With DFT (LDA), we obtain for MgAg3 (space group I4/mmm) a basal-plane ρλ of 9.152 10⁻¹⁶ Ω m² and a ρ0 × λ (∥ c) of 8.452 10⁻¹⁶ Ω m².
With DFT-PBEsol, we obtain for CaNiSn3 (space group I4mm) a basal-plane ρλ of 19.04 10⁻¹⁶ Ω m², a ρ0 × λ (∥ c) of 22.04 10⁻¹⁶ Ω m², a Poisson's ratio (Voigt–Reuss–Hill average) of 0.389, a polycrystalline longitudinal elastic wave velocity vl of 3.713 km/s, a polycrystalline shear wave velocity of 1.584 km/s and a θD from the mean sound velocity of 186.7 K.